First-principles data

Calculations on BaPb4Sb2Te3 (R-3m) with optB86b-vdW yield a volumetric mass density of 7.58 g/cm^3, an energy relative to competing phases of 130 meV per atom and a total density of states (TDOS) at E_F of 0.92 per eV per atom.

Calculations on the gadolinium scandium tungsten oxide GdScWO6 (P-31c) with r²SCAN+U (remark: the magnetic order is undecided) yield a net magnetization of 0.78 μB per atom.

With rSCAN, we obtain for a freestanding sheet of Ga2 S1 Se1 (two layers, turned 180°, S over Se) (remark: doubtful) a VBM depth below vacuum of 5.88 eV.

Calculations on ZnInAsTe (Pmn21) with an independent-particle absorption spectrum (r²SCAN+rVV10, shifted to HSE06's gap) yield a birefringence at 589 nm of 0.062, an index of refraction at 589 nm of 3.47 and a calculated absorption onset relative to the band gap of 0.06 eV.